{"compound": "MnPd₂PtO₆", "space_group": "#65", "method": "PBEsol", "wavenumber of the lowest-lying optical phonon at the Brillouin zone centre (negative if imaginary) [cm-1]": 46.69}
{"compound": "Lu₂In₂S", "space_group": "#166", "system": "on the lattice of Sc2In2S", "method": "SevenNet-l3i5 (machine-learned potential)", "wavenumber of the lowest-lying optical phonon at the Brillouin zone centre (negative if imaginary) [cm-1]": 28.13}
{"compound": "gamma-Sr₂GeSe₄", "system": "-1.5% biaxial strain in the (001) plane", "method": "r2SCAN", "wavenumber of the lowest-lying optical phonon at the Brillouin zone centre (negative if imaginary) [cm-1]": 41.06, "ε∞ (isotropic average)": 5.501, "static refractive index n(0) averaged over directions": 2.345}
{"compound": "TiCo₂P₂", "space_group": "#164", "method": "MACE-MPA-0 (machine-learned potential)", "wavenumber of the lowest-lying optical phonon at the Brillouin zone centre (negative if imaginary) [cm-1]": 139.1}